Simulation summary

crystal & space group & theory & result \\
\hline
SrRh2Zn5 & Immm & DFT (r2SCAN) & interband ε2 (0.5 eV) 66; interband ε2 (0.75 eV) 32; interband ε2 (1 eV) 28; interband ε2 (1.25 eV) 27; interband ε2 (1.5 eV) 23; interband ε2 (2 eV) 13 \\
Mg2Au3Sn & P4/mmm & DFT (r2SCAN) & interband ε2 (3 eV) 7.1; interband ε2 (5 eV) 3.7 \\
AgPt5As & P4/mmm, No. 123 & DFT (r2SCAN) & interband ε2 (0.5 eV) 73; interband ε2 (0.75 eV) 43; interband ε2 (1 eV) 40; interband ε2 (1.25 eV) 34; interband ε2 (1.5 eV) 38; interband ε2 (2 eV) 23 \\
Al2Ni6Dy3 & Im-3m, No. 229 & DFT (r2SCAN) & interband ε2 (3 eV) 10; interband ε2 (5 eV) 6.2 \\